First-principles data

crystal	symmetry	functional	remark	result
Ge1 Mg1 Ni1	Pnma	r2SCAN+rVV10	-	cell volume (Z = 4) 177.8 Å³
strontium gallate	P2₁/c	PBE+D3	-	cell volume (56 atoms) 812.6 Å³
Ag2 La2 Mg15	R3̄m	DFT-r2SCAN	-	cell volume (hexagonal axes, Z = 3) 1357 Å³
hexagonal dilithium peroxide	-	DFT-HSE06	-	cell volume (Z = 2) 64.00 Å³; volume per atom 8.000 Å³
1T-nickel ditelluride	P3̄m1	r2SCAN+rVV10	-	cell volume (3 atoms) 67.86 Å³
Al1 Fe3 Y2	P6₃/mmc	r2SCAN+rVV10	-	cell volume 208.9 Å³; number of atoms in the cell 12; volume per atom 17.40 Å³
Ag1 As1 Sr2	Amm2	r2SCAN+rVV10	-	cell volume (Z = 2) 231.9 Å³
I2 O2 Sr3	Pnma	DFT-r2SCAN	-	cell volume (28 atoms) 917.3 Å³; volume per atom 32.76 Å³
U2Rh2Ga	P4/mbm	DFT (LDA)	doubtful	cell volume 183.0 Å³; number of formula units Z 2; volume per atom 18.30 Å³
Au2CuAlTe4	C2	DFT-r2SCAN	-	cell volume 457.6 Å³; number of atoms in the cell 16
AgAuAl2	P-1	DFT-HSE06	-	cell volume (16 atoms) 272.1 Å³
Ni2 Pr1 Sb2	P4/nmm	DFT-r2SCAN	-	cell volume (10 atoms) 199.4 Å³